{"compound": "LaSc2Ag2In2", "space_group": "R-3m", "method": "r2SCAN meta-GGA", "states at the Fermi level per eV per atom of its element (La 5d)": 0.86, "states at the Fermi level per eV per atom of its element (La 4f)": 0.15, "states at the Fermi level per eV per atom of its element (Sc 3d)": 0.79, "states at the Fermi level per eV per atom of its element (Ag 4d)": 0.075, "states at the Fermi level per eV per atom of its element (In 5s)": 0.045, "states at the Fermi level per eV per atom of its element (In 5p)": 0.65}
{"compound": "HfVB₂ (hafnium vanadium boride)", "space_group": "No. 38", "method": "r2SCAN meta-GGA", "states at the Fermi level per eV per atom of its element (Hf 5d)": 0.42, "states at the Fermi level per eV per atom of its element (V 3d)": 0.85, "states at the Fermi level per eV per atom of its element (B 2p)": 0.059}
{"compound": "La2Zn2Ge3", "space_group": "Cmcm", "method": "r2SCAN meta-GGA", "states at the Fermi level per eV per atom of its element (La 5d)": 0.60, "states at the Fermi level per eV per atom of its element (La 4f)": 0.13, "states at the Fermi level per eV per atom of its element (Zn 3d)": 0.013, "states at the Fermi level per eV per atom of its element (Ge 4s)": 0.054, "states at the Fermi level per eV per atom of its element (Ge 4p)": 0.34}
{"compound": "Y6GeSi2Te3", "space_group": "C2/m", "method": "r2SCAN+rVV10", "states at the Fermi level per eV per atom of its element (Y 4d)": 0.13, "states at the Fermi level per eV per atom of its element (Ge 4s)": 0.00, "states at the Fermi level per eV per atom of its element (Ge 4p)": 0.12, "states at the Fermi level per eV per atom of its element (Si 3p)": 0.12, "states at the Fermi level per eV per atom of its element (Te 5s)": 0.00, "states at the Fermi level per eV per atom of its element (Te 5p)": 0.055}
{"compound": "CrTi₂Te₆ (chromium titanium telluride)", "space_group": "No. 12", "method": "r2SCAN+rVV10", "states at the Fermi level per eV per atom of its element (Cr 3d)": 0.17, "states at the Fermi level per eV per atom of its element (Ti 3d)": 0.30, "states at the Fermi level per eV per atom of its element (Te 5s)": 0.004, "states at the Fermi level per eV per atom of its element (Te 5p)": 0.24}
{"compound": "shandite-type Ni₃Pb₂Se₂", "space_group": "No. 166", "method": "r2SCAN meta-GGA", "states at the Fermi level per eV per atom of its element (Ni 3d)": 0.74, "states at the Fermi level per eV per atom of its element (Pb 6s)": 0.075, "states at the Fermi level per eV per atom of its element (Pb 6p)": 0.16, "states at the Fermi level per eV per atom of its element (Se 4p)": 0.24}
{"compound": "Rh₃Zn₃Sb (rhodium zinc antimonide)", "space_group": "No. 166", "method": "r2SCAN meta-GGA", "states at the Fermi level per eV per atom of its element (Rh 4d)": 0.67, "states at the Fermi level per eV per atom of its element (Zn 3d)": 0.007, "states at the Fermi level per eV per atom of its element (Sb 5s)": 0.064, "states at the Fermi level per eV per atom of its element (Sb 5p)": 0.39}
{"compound": "Li₄CaYb₂As₂P₂", "space_group": "No. 71", "method": "r2SCAN meta-GGA", "states at the Fermi level per eV per atom of its element (Ca 3d)": 0.19, "states at the Fermi level per eV per atom of its element (Yb 5d)": 0.056, "states at the Fermi level per eV per atom of its element (Yb 4f)": 2.53, "states at the Fermi level per eV per atom of its element (As 4s)": 0.003, "states at the Fermi level per eV per atom of its element (As 4p)": 0.044, "states at the Fermi level per eV per atom of its element (P 3p)": 0.18}
{"compound": "Ba₂Ag₃Sn intermetallic", "space_group": "No. 69", "method": "r2SCAN meta-GGA", "states at the Fermi level per eV per atom of its element (Ba 5d)": 0.46, "states at the Fermi level per eV per atom of its element (Ag 4d)": 0.040, "states at the Fermi level per eV per atom of its element (Sn 5s)": 0.040, "states at the Fermi level per eV per atom of its element (Sn 5p)": 1.07}
{"compound": "Y₂Pd₅Ga₅ intermetallic", "space_group": "No. 47", "method": "r2SCAN meta-GGA", "states at the Fermi level per eV per atom of its element (Y 4d)": 0.75, "states at the Fermi level per eV per atom of its element (Pd 4d)": 0.26, "states at the Fermi level per eV per atom of its element (Ga 4s)": 0.042, "states at the Fermi level per eV per atom of its element (Ga 4p)": 0.44}
{"compound": "Y₄RuIr₃ intermetallic", "space_group": "No. 139", "method": "r2SCAN meta-GGA", "states at the Fermi level per eV per atom of its element (Y 4d)": 0.21, "states at the Fermi level per eV per atom of its element (Ru 4d)": 0.36, "states at the Fermi level per eV per atom of its element (Ir 5d)": 0.37}
{"compound": "Pa2Pu3ZrN6", "space_group": "C2/m", "method": "r2SCAN meta-GGA", "states at the Fermi level per eV per atom of its element (Pa 6d)": 0.17, "states at the Fermi level per eV per atom of its element (Pa 5f)": 0.55, "states at the Fermi level per eV per atom of its element (Pu 6d)": 0.24, "states at the Fermi level per eV per atom of its element (Pu 5f)": 0.32, "states at the Fermi level per eV per atom of its element (Zr 4d)": 0.48, "states at the Fermi level per eV per atom of its element (N 2p)": 0.028}
{"compound": "ZrTiBi intermetallic", "space_group": "No. 139", "method": "r2SCAN meta-GGA", "states at the Fermi level per eV per atom of its element (Zr 4d)": 0.73, "states at the Fermi level per eV per atom of its element (Ti 3d)": 0.52, "states at the Fermi level per eV per atom of its element (Bi 6s)": 0.005, "states at the Fermi level per eV per atom of its element (Bi 6p)": 0.072}
{"compound": "Mg3Ir2Si", "space_group": "Fd-3m", "method": "r2SCAN meta-GGA", "states at the Fermi level per eV per atom of its element (Ir 5d)": 0.39, "states at the Fermi level per eV per atom of its element (Si 3p)": 0.36}
{"compound": "Sc2InGa", "space_group": "P4/mmm", "method": "r2SCAN meta-GGA", "states at the Fermi level per eV per atom of its element (Sc 3d)": 0.90, "states at the Fermi level per eV per atom of its element (In 5s)": 0.026, "states at the Fermi level per eV per atom of its element (In 5p)": 0.21, "states at the Fermi level per eV per atom of its element (Ga 4s)": 0.030, "states at the Fermi level per eV per atom of its element (Ga 4p)": 0.20}
{"compound": "Ag₂AuSnS₄ (silver gold tin sulfide)", "space_group": "No. 121", "method": "r2SCAN meta-GGA", "states at the Fermi level per eV per atom of its element (Ag 4d)": 0.47, "states at the Fermi level per eV per atom of its element (Au 5d)": 0.91, "states at the Fermi level per eV per atom of its element (Sn 5s)": 0.016, "states at the Fermi level per eV per atom of its element (Sn 5p)": 0.050, "states at the Fermi level per eV per atom of its element (S 3p)": 0.89}
{"compound": "Ti₂VSbN", "space_group": "No. 63", "method": "r2SCAN meta-GGA", "states at the Fermi level per eV per atom of its element (Ti 3d)": 0.72, "states at the Fermi level per eV per atom of its element (V 3d)": 1.00, "states at the Fermi level per eV per atom of its element (Sb 5s)": 0.014, "states at the Fermi level per eV per atom of its element (Sb 5p)": 0.12, "states at the Fermi level per eV per atom of its element (N 2p)": 0.039}
{"compound": "Sr2Sb2Te", "space_group": "I4/mmm", "method": "r2SCAN+rVV10", "states at the Fermi level per eV per atom of its element (Sr 4d)": 0.16, "states at the Fermi level per eV per atom of its element (Sb 5s)": 0.014, "states at the Fermi level per eV per atom of its element (Sb 5p)": 0.28, "states at the Fermi level per eV per atom of its element (Te 5s)": 0.00, "states at the Fermi level per eV per atom of its element (Te 5p)": 0.005}
{"compound": "CrTi₄Se₈ (chromium titanium selenide)", "space_group": "No. 12", "method": "r2SCAN meta-GGA", "states at the Fermi level per eV per atom of its element (Cr 3d)": 0.51, "states at the Fermi level per eV per atom of its element (Ti 3d)": 0.86, "states at the Fermi level per eV per atom of its element (Se 4p)": 0.083}
{"compound": "Sc₄AuC₂Bi", "space_group": "No. 187", "method": "r2SCAN meta-GGA", "states at the Fermi level per eV per atom of its element (Sc 3d)": 0.52, "states at the Fermi level per eV per atom of its element (Au 5d)": 0.053, "states at the Fermi level per eV per atom of its element (C 2p)": 0.057, "states at the Fermi level per eV per atom of its element (Bi 6s)": 0.014, "states at the Fermi level per eV per atom of its element (Bi 6p)": 0.31}
{"compound": "La₂Ni₄CuGe₃ (lanthanum nickel copper germanide)", "space_group": "No. 115", "method": "r2SCAN meta-GGA", "states at the Fermi level per eV per atom of its element (La 5d)": 0.68, "states at the Fermi level per eV per atom of its element (La 4f)": 0.084, "states at the Fermi level per eV per atom of its element (Ni 3d)": 0.69, "states at the Fermi level per eV per atom of its element (Cu 3d)": 0.17, "states at the Fermi level per eV per atom of its element (Ge 4s)": 0.043, "states at the Fermi level per eV per atom of its element (Ge 4p)": 0.51}
{"compound": "Mg6InGa6", "space_group": "Immm", "method": "r2SCAN meta-GGA", "states at the Fermi level per eV per atom of its element (In 5s)": 0.16, "states at the Fermi level per eV per atom of its element (In 5p)": 0.44, "states at the Fermi level per eV per atom of its element (Ga 4s)": 0.12, "states at the Fermi level per eV per atom of its element (Ga 4p)": 0.40}
{"compound": "TaIrZn", "space_group": "P-62m", "method": "r2SCAN meta-GGA", "states at the Fermi level per eV per atom of its element (Ta 5d)": 1.17, "states at the Fermi level per eV per atom of its element (Ir 5d)": 0.43, "states at the Fermi level per eV per atom of its element (Zn 3d)": 0.021}
{"compound": "YRhIn4", "space_group": "Cmcm", "method": "r2SCAN meta-GGA", "states at the Fermi level per eV per atom of its element (Y 4d)": 0.49, "states at the Fermi level per eV per atom of its element (Rh 4d)": 0.39, "states at the Fermi level per eV per atom of its element (In 5s)": 0.047, "states at the Fermi level per eV per atom of its element (In 5p)": 0.23}